DFT results

Task: estimate the HSEsol result for CsNa3TiSe4 (space group P-43m).
Answer: unit cell volume (9 atoms) 333.6 Å³ and volume per atom 37.07 Å³